First-principles data

formula; symmetry; functional; remark; result
rhombohedral CO₂; No. 167; MACE-MPA-0+D3(BJ) (machine-learned potential); -; "cell volume V (hexagonal axes) 1169 Å³; number of formula units Z 24"
monoclinic ordered Mo₀.₂₅W₀.₇₅O₃; No. 8; r2SCAN; -; volume of the unit cell (32 atoms) 447.6 Å³
TiTa3C; Pm; r2SCAN; -; "unit cell volume 307.8 Å³; number of formula units Z 4; volume per atom 15.39 Å³"
trigonal Ti₈In₄BN₃; No. 164; r2SCAN; -; cell volume V (Z = 1) 236.8 Å³
hexagonal SrZnSi; No. 194; HISS; -; "cell volume V (6 atoms) 143.6 Å³; volume per atom 23.93 Å³"
cubic SrMoO₃; -; AM05; -; unit cell volume (Z = 1) 61.72 Å³
monoclinic Ti₃Cr₃S; No. 8; PET-MAD-S 1.6 (machine-learned potential); -; volume of the conventional unit cell (Z = 2) 195.7 Å³
Ni5SnAs2; I4/mmm; r2SCAN; -; "unit cell volume 248.5 Å³; number of formula units Z 2"
GePbC2; P-6m2; rev-vdW-DF2; -; "unit-cell volume 72.89 Å³; number of atoms in the cell 4; volume per atom 18.22 Å³"
cubic SiGe₇; No. 215; PBEsol; -; "unit-cell volume 180.5 Å³; number of formula units Z 1; volume per atom 22.57 Å³"
tetragonal LaCu₂SiP; No. 107; r2SCAN; -; "cell volume 167.4 Å³; number of formula units Z 2"
La2Zr2O5Se2; I4/mmm; r2SCAN; -; "volume of the unit cell 413.8 Å³; number of atoms in the cell 22; volume per atom 18.81 Å³"
monoclinic TiSi₂O₆; No. 5; PBEsol; -; "conventional cell volume 262.6 Å³; number of atoms in the cell 18; volume per atom 14.59 Å³"
monoclinic SrCa₃N₂Br₂; No. 6; r2SCAN; -; volume of the conventional unit cell (8 atoms) 171.5 Å³
orthorhombic GeSClF; No. 33; HSE06; -; "unit-cell volume 529.0 Å³; number of atoms in the cell 16"
tetragonal CuCo₃PtNi₃; No. 115; vdW-DF-cx; -; "volume of the conventional unit cell 89.79 Å³; number of formula units Z 1"
tetragonal HfMn₂Al₄; No. 139; r2SCAN; doubtful; "cell volume V 214.5 Å³; number of atoms in the cell 14; volume per atom 15.32 Å³"
trigonal NbCrN₂; No. 156; PET-OMat-S (machine-learned potential); -; "cell volume V 48.15 Å³; number of formula units Z 1"
MgTl2Se4; P-42m; LDA; -; "unit cell volume 191.3 Å³; number of formula units Z 1; volume per atom 27.33 Å³"
monoclinic Al₂BiAsTe₄; No. 10; PBEsol; -; "cell volume V 211.9 Å³; number of atoms in the cell 8"
tetragonal WCr; No. 129; PBEsol; -; "unit cell volume 54.22 Å³; number of formula units Z 2"
monoclinic Mo₃Ag; No. 10; WC; -; "cell volume V 63.32 Å³; number of atoms in the cell 4"
tetragonal NaNiAs; No. 129; r2SCAN; -; unit cell volume (6 atoms) 106.8 Å³
tetragonal Lu₂Co₇Pd₅; No. 139; r2SCAN; -; "volume of the unit cell 782.3 Å³; number of formula units Z 4"
monoclinic BiNiFeSbS₂; No. 4; r²SCAN+rVV10; -; conventional cell volume (Z = 2) 218.0 Å³
Li6FeCr(CO3)2(PO4)2; Pm; r²SCAN+U; -; "unit cell volume 267.3 Å³; number of atoms in the cell 26; volume per atom 10.28 Å³"
monoclinic SrPb₅Si₂Cl₄; No. 12; r2SCAN; -; "conventional cell volume 749.0 Å³; number of atoms in the cell 24; volume per atom 31.21 Å³"
tetragonal BaHfN₂; No. 129; r2SCAN; -; unit cell volume (Z = 2) 143.5 Å³
trigonal GeSb₃AsTe₄; No. 156; r²SCAN+D4; -; "conventional cell volume 265.1 Å³; number of formula units Z 1"
hexagonal AgYO₂; No. 194; SevenNet-0 (machine-learned potential); -; unit cell volume (Z = 2) 118.7 Å³
rhombohedral Y₂C; No. 166; r2SCAN; -; "unit cell volume (hexagonal axes) 208.4 Å³; number of formula units Z 3; volume per atom 23.16 Å³"
orthorhombic Y₂LuSc₃Pd₆; No. 71; vdW-DF2; -; cell volume V (24 atoms) 505.5 Å³